GFN1-xTB (tight binding) gives trigonal GaB3N2P2 (P3m1) a cell volume V (Z = 1) of 85.29 Å³.
HSE predicts that trigonal LaZnGeH (P3m1) has a volume of the unit cell (Z = 1) of 69.84 Å³.
r²SCAN gives orthorhombic strontium orthostannate (Sr2SnO4) (Pbam) a conventional cell volume (14 atoms) of 207.3 Å³ and a volume per atom of 14.81 Å³.
r²SCAN predicts that rhombohedral ordered MgS0.2Se0.2Te0.6 (R3m) has a volume of the unit cell (hexagonal axes) of 892.1 Å³, a number of atoms in the cell of 30 and a volume per atom of 29.74 Å³.
r²SCAN+rVV10 predicts that orthorhombic Rb2NiS2 (Immm) has a cell volume V of 243.1 Å³, a number of formula units Z of 2 and a volume per atom of 24.31 Å³.
r²SCAN gives orthorhombic NdCu2Al5 (Immm) a cell volume of 274.4 Å³ and a number of formula units Z of 2.
r²SCAN gives tetragonal LaAgTiO4 (P4/nmm) a unit cell volume of 186.9 Å³ and a number of atoms in the cell of 14.
r²SCAN gives tetragonal HfZrSn (P4/nmm) a volume of the conventional unit cell (6 atoms) of 136.2 Å³.
r²SCAN gives tetragonal Ni5AlAs (P4/mmm) a cell volume of 82.92 Å³ and a number of formula units Z of 1.
GGA-PBE predicts that TaNbC2 (P-6m2) has a unit cell volume (4 atoms) of 52.76 Å³.
GGA-PBEsol gives monoclinic MnPd5 (C2/m) (remark: not the ground state) a cell volume (12 atoms) of 173.2 Å³ and a volume per atom of 14.44 Å³.
rVV10 gives monoclinic C7H4Br2S (P2_1/m) a cell volume (28 atoms) of 386.3 Å³ and a volume per atom of 13.80 Å³.
r²SCAN+D3(BJ) gives monoclinic HfTa2SnSe8 (P2/m) a volume of the conventional unit cell (12 atoms) of 295.6 Å³.
HSE gives PbHgZrS4 (I-4) a cell volume (14 atoms) of 372.8 Å³.
GGA-PBE gives tetragonal CoNi2Si6 (I4/mmm) a unit-cell volume of 235.9 Å³ and a number of formula units Z of 2.
GGA-PBEsol gives Ba2TiSnO6 (Amm2) a cell volume V of 271.4 Å³ and a number of formula units Z of 2.
PET-OMAD-S (machine-learned potential) gives hexagonal ZrIrSi (P-62m) a volume of the unit cell (9 atoms) of 141.1 Å³ and a volume per atom of 15.67 Å³.
rVV10 predicts that orthorhombic W3Rh5 (Amm2) has a unit cell volume of 240.2 Å³, a number of atoms in the cell of 16 and a volume per atom of 15.01 Å³.
vdW-DF3-opt1 predicts that tetragonal Ca2LiGa3Al4 (P-4m2) has a conventional cell volume (Z = 1) of 195.2 Å³ and a volume per atom of 19.52 Å³.
PET-OMat-S (machine-learned potential) predicts that PdB (Pnma) (remark: doubtful: it relaxed to a cell whose proportions differ from the given one's by over 8%) has a conventional cell volume (8 atoms) of 86.17 Å³.
optB86b-vdW gives RbWO3 (Pm-3m) a unit cell volume of 63.24 Å³, a number of formula units Z of 1 and a volume per atom of 12.65 Å³.
r²SCAN gives rock-salt indium phosphide a volume of the conventional unit cell (Z = 4) of 166.1 Å³ and a volume per atom of 20.76 Å³.
r²SCAN gives Ta2W (P4/nmm) a conventional cell volume of 103.4 Å³, a number of atoms in the cell of 6 and a volume per atom of 17.23 Å³.
r²SCAN predicts that orthorhombic Li5TlO4 (Pmmn) has a unit cell volume (Z = 2) of 219.8 Å³.